triclinic C₂₀H₂₄N₂O₁₄Rb₂ in P1̄, No. 2 by r2SCAN+rVV10 → principal EFG component Vzz at the Rb site 3.54 ×10²¹ V/m², ηQ(Rb) 0.61, Rb quadrupolar coupling constant CQ (absolute value) 11.4 MHz, highest Rb NQR frequency 6.05 MHz, principal EFG component Vzz at the N site -6.63 ×10²¹ V/m², ηQ(N) 0.01
cubic MgSe₂(100) on an orthorhombic GeSe(100) substrate by r2SCAN+rVV10 → interfacial work of separation 0.314 J m-2, d_min (film–substrate) 3.11 Å, interface dipole barrier 0.0380 eV
monoclinic Ga₂SeTe₂ in Cc, No. 9, (010) biaxial strain, ε∥ = -1.5%, ε⊥ = 0 by DFT-r2SCAN → mean nearest-neighbor separation 2.466 Å, min. Ga–1NN distance 2.350 Å, longest Ga–X distance (X = first-shell neighbor) 2.679 Å
monoclinic Ta₂Al₄C₅ in C2/m, No. 12, neutral Va_C (next to 4 Al), 33-atom cell, μi = μi(pure element) by rev-vdW-DF2 (remark: doubtful: it includes the strain energy of another functional's geometry) → E_form 1.32 eV
tetragonal Pd₂Ni in I4/mmm, No. 139 by DFT-r2SCAN (remark: metallic, and in good metals electrons carry most of the heat) → K/G 2.61, speed of sound (longitudinal) 5.07 km/s, transverse speed of sound 2.55 km/s, mean acoustic wave velocity 2.87 km/s, Debye temperature TD 357 K, minimum phonon thermal conductivity 0.99 W/(m·K)
body-centered cubic W(100) deposited on orthorhombic CaCl₂(010) by r2SCAN+rVV10 with HSE06 band edges (remark: this method failed a lab check: a barrier's change between two metals on one substrate) → Schottky barrier to the conduction band 2.44 eV, Schottky barrier to the valence band 4.60 eV
orthorhombic PtMo₂Nb in Ama2, No. 40 by PET-MAD-S 1.6 (machine-learned potential) → lowest zone-center optical phonon frequency (negative if imaginary) 68.55 cm^-1
triclinic Be₂HgRb₂Br₆ in P1̄, No. 2 by r2SCAN+rVV10 shifted to the HSE06 gap → 589 nm refractive index along an indicatrix axis inclined at 48° to b 1.80, refractive index at 589 nm in a direction 16° from the a axis 1.82, refractive index n for 589 nm light polarised at 29° to the c axis 1.84
orthorhombic Au₂K₄SbAs in Amm2, No. 38 by r2SCAN+rVV10 → hole mass parallel to the c-axis 1.6 m_0, a-axis hole mass mh,a 1.6 m_0, hole effective mass along [010] 3.7 m_0
tetragonal Ga₅Rh₄Ru in P4/mmm, No. 123, in the unit cell of RuRh₄Al₅ by LDA (VWN) → DOS near EF (about ±0.2 eV) 0.262 states/eV per atom
cubic InSb(110) on an antiferroelectric PbZrO₃(100) substrate by r2SCAN+rVV10 → interfacial work of separation 0.380 J m-2, d_min (film–substrate) 2.18 Å, interface dipole barrier 0.629 eV
Sc2PtSi in P21/m by DFT-r2SCAN → C11 208 GPa, C12 89.4 GPa, C13 67.7 GPa, C22 193 GPa, C23 102 GPa, C33 133 GPa
HgIn2PbCl4 in C2/m, (010) surface, 8.7 Å film by DFT-HSE06 → computed energy gap 2.89 eV
rhombohedral GaInO₃ in R3̄, No. 148, Si_Ga by DD-RSH-CAM → transition level ε(1+/0) measured from the VBM 4.47 eV, transition level ε(1+/0) measured down from the CBM 0.02 eV
Na5C4S2 in Cmcm by r2SCAN with the coupling to phonons → linear specific heat coefficient at the r2SCAN level 4.85 mJ/(mol K²)
tetragonal AlPtMn₂ in I4̄m2, No. 119 by DFT-r2SCAN → volume per atom 14.3 Å3/atom
tetragonal AlGaCu₂Te₄ in I4̄, No. 82 by r2SCAN+rVV10 (remark: without LO-TO splitting) → ω_max(Γ) 308 cm^-1
ErCr6Ge6 in Amm2 by DFT-r2SCAN → Ge 4p electron count per atom (filled states) 2.9, germanium 4p band centre (filled states only, Fermi level at zero) -3.53 eV
HfO₂–ZrO₂–TiO₂–Al₂O₃ glass (33.7 mol% HfO₂, 28.1 mol% ZrO₂, 25.8 mol% TiO₂, 12.4 mol% Al₂O₃) by r2SCAN+rVV10 (remark: a learned potential made the glass) → volumetric mass density 5.984 g/cm³, E 133.795 GPa, average number of nearest neighbors per cation 5.851, mean bond length ⟨d⟩ 2.024 Å, formation energy -3.495 eV/atom
tetragonal barium yttrium tantalate in I4/m, No. 87, Va_O, Wyck. 4e, frac. coords [0, 0, 0.26] by r2SCAN with HSE06 band edges (remark: further charges may be stable) → transition level ε(2+/1+) measured from the VBM 3.50 eV, transition level ε(2+/1+) measured down from the CBM 1.56 eV, transition level ε(1+/0) measured from the VBM 4.31 eV, transition level ε(1+/0) measured down from the CBM 0.75 eV
rhombohedral CdK₄P₂ in R3̄m, No. 166 by r2SCAN and r2SCAN+rVV10 → static relative permittivity 7.6
rhombohedral ZnCdMgS₃ in R3m, No. 160 by SevenNet-0 (machine-learned potential) → formation energy -0.93 eV/atom
bixbyite indium sesquioxide in Ia3̄, No. 206, nearest-neighbor C_O–Ti_In pair by DFT-HSE06 → spin magnetic moment in the +2 charge state 1 Bohr magnetons, spin magnetic moment in the +1 charge state 0 Bohr magnetons
hexagonal Ir₃ZrY₂ in P6₃/mmc, No. 194 by DFT-r2SCAN → principal EFG component Vzz at the Y site 3.47 ×10²¹ V/m², ηQ(Y) 0.00, principal EFG component Vzz at the Zr site -11.9 ×10²¹ V/m², ηQ(Zr) 0.00, Zr quadrupolar coupling constant CQ (absolute value) 50.8 MHz, highest Zr NQR frequency 15.2 MHz
trigonal NiKO₆I in P312, No. 149 by vdW-DF-C09 → electron effective mass 2.66 m_0
trigonal calcium metaniobate(011̄1) in P3̄, No. 147 by DFT-r2SCAN → γ_surf 0.67 J m-2
Si in C2/m by DFT-r2SCAN → Si–Si nearest-neighbor distance 2.32 Å
hexagonal InNi₂Y in P6₃/mmc, No. 194 by DFT-r2SCAN → shortest Ni–In distance 2.61 Å, shortest Y–Ni distance 2.81 Å
monoclinic ordered ZnTe₀.₅Se₀.₅ in Cm, No. 8, p-type carriers by HSE06+SOC → thermoelectric power at 900 K and a carrier density of 1e+18 cm⁻³ 615 μV/K, thermoelectric power at 900 K and a carrier density of 1e+19 cm⁻³ 419 μV/K, thermoelectric power at 900 K and a carrier density of 1e+20 cm⁻³ 237 μV/K, thermoelectric power at 900 K and a carrier density of 1e+21 cm⁻³ 95 μV/K
rhombohedral Rb₄IO₆ in R3̄c, No. 167 by DFT-HSE06 → maximum absolute site-projected moment within O spheres 0.16 Bohr magnetons
rhombohedral Sn₂Ni₂NbSc in R3m, No. 160, at a temperature of 300 K by DFT-r2SCAN → force from third-order IFCs as % of that from second-order IFCs at classical thermal displacements 13, percentage of the inverse lifetime of heat-carrying phonons due to four-phonon collisions 3, off-diagonal contribution to lattice thermal conductivity in percent 1
Sc2HfInC in P4/mmm by DFT-r2SCAN → daylight transmittance of a 10 nm film 21 %, width of the energy range where the principal components of Re ε differ in sign 0.00 eV, absorptive part ε2 of the interband dielectric function averaged from 800 to 2500 nm 3.8